Calculated properties

[r2SCAN+SOC] Sc2GeTe4 (C2/m) (remark: The undoped crystal's own electrons and holes change the coefficient by 10 μV/K or more up to 10¹⁹ per cm³ at 600 K and up to 10²⁰ at 900 K, and the second set's often at heavier doping and lower temperature too. Those values, of which some even have their sign reversed, hang on the gap, and on giving electrons and holes the same relaxation time. r2SCAN usually makes a gap too narrow. HSE06 gives these bands a gap of 0.66 eV): Seebeck coefficient S (undoped, DOS scattering, 300 K) = -131 uV/K, Seebeck coefficient S (undoped, DOS scattering, 600 K) = -31 uV/K, Seebeck coefficient S (undoped, DOS scattering, 900 K) = -19 uV/K
[HSE06+SOC] 2H-MoSe2: Seebeck coefficient S (undoped, DOS scattering, 900 K) = 426 uV/K
[r2SCAN+SOC] Pt5InP (P4/mmm) (remark: The undoped crystal's own electrons and holes change the coefficient by 10 μV/K or more up to 10²⁰ per cm³ at 300 K, up to 10²¹ at 600 K and up to 10²¹ at 900 K, and the second set's often at heavier doping and lower temperature too. Those values, of which some even have their sign reversed, hang on the overlap, and on giving electrons and holes the same relaxation time. r2SCAN can close a real gap. HSE06 gives these bands no gap): Seebeck coefficient S (undoped, DOS scattering, 300 K) = -7 uV/K, Seebeck coefficient S (undoped, DOS scattering, 600 K) = -2 uV/K, Seebeck coefficient S (undoped, DOS scattering, 900 K) = -1 uV/K
[r2SCAN+SOC] KInTe2 (I4/mcm) (remark: The undoped crystal's own electrons and holes change the coefficient by 10 μV/K or more up to 10¹⁸ per cm³ at 900 K, and the second set's often at heavier doping and lower temperature too. Those values hang on the gap, and on giving electrons and holes the same relaxation time. r2SCAN usually makes a gap too narrow. HSE06 gives these bands a gap of 1.58 eV): Seebeck coefficient S (undoped, DOS scattering, 900 K) = -653 uV/K
[r2SCAN+SOC] BiInWO6 (P-31c): Seebeck coefficient S (undoped, DOS scattering, 900 K) = 627 uV/K
[r2SCAN+SOC] Cd4TeSe3 (R3m) (remark: The undoped crystal's own electrons and holes change the coefficient by 10 μV/K or more up to 10¹⁹ per cm³ at 600 K and up to 10¹⁹ at 900 K, and the second set's often at heavier doping and lower temperature too. Those values, of which some even have their sign reversed, hang on the gap, and on giving electrons and holes the same relaxation time. r2SCAN usually makes a gap too narrow. HSE06 gives these bands a gap of 0.63 eV): Seebeck coefficient S (undoped, DOS scattering, 300 K) = -450 uV/K, Seebeck coefficient S (undoped, DOS scattering, 600 K) = -244 uV/K, Seebeck coefficient S (undoped, DOS scattering, 900 K) = -180 uV/K
[HSE06+SOC] Sr3In4Pb (Cmcm): Seebeck coefficient S (undoped, DOS scattering, 300 K) = 25 uV/K, Seebeck coefficient S (undoped, DOS scattering, 600 K) = 35 uV/K, Seebeck coefficient S (undoped, DOS scattering, 900 K) = 34 uV/K
[r2SCAN+SOC] MgHgSe2 (R3m) (remark: The undoped crystal's own electrons and holes change the coefficient by 10 μV/K or more up to 10¹⁸ per cm³ at 600 K and up to 10¹⁹ at 900 K, and the second set's often at heavier doping and lower temperature too. Those values, of which some even have their sign reversed, hang on the gap, and on giving electrons and holes the same relaxation time. r2SCAN usually makes a gap too narrow. HSE06 gives these bands a gap of 1.00 eV): Seebeck coefficient S (undoped, DOS scattering, 300 K) = -974 uV/K, Seebeck coefficient S (undoped, DOS scattering, 600 K) = -476 uV/K, Seebeck coefficient S (undoped, DOS scattering, 900 K) = -307 uV/K